DFT results

Within PBEsol, Hf2TaTc2Ir [No. 123] is found to have a volume of the conventional unit cell of 98.70 Å³ and a number of atoms in the cell of 6. Within PBEsol, HfGe2 [No. 180] is found to have a unit-cell volume (Z = 3) of 155.1 Å³. CuScNF [No. 156] was studied in r2SCAN, where its unit cell volume equals 58.89 Å³ and its number of formula units Z equals 1. Zr2Al [I4/mmm] was studied in PBE, where its unit cell volume (6 atoms) equals 124.7 Å³. Within PBEsol, Pd is found to have a volume of the unit cell of 58.41 Å³ and a number of atoms in the cell of 4. HfPt3S3Se5 [No. 6] was studied in rVV10, where its cell volume V equals 267.4 Å³ and its number of atoms in the cell equals 12. Within r2SCAN, Rb3CePu2O9 [No. 8] is found to have a cell volume of 497.4 Å³ and a number of formula units Z of 2. Within r2SCAN, KP2N3F2 [No. 157] is found to have a unit cell volume (8 atoms) of 108.6 Å³.